HfCaNa2Te4 (space group P2/m), (001) in-plane biaxial strain of -2.4% by WC (remark: doubtful: the gap is so narrow that the bands may be crossed or inverted) => calculated direct gap Eg,dir 0.031 eV
K4BeAsP (space group R3m) by r²SCANh => calculated direct gap Eg,dir 1.868 eV